DFT results

[r²SCAN] Cu3Au2Ge (Cmmm): number of electrons in occupied 4p states per Ge atom = 3.2, DOS-weighted average of E − E_F over occupied Ge 4p states = -4.23 eV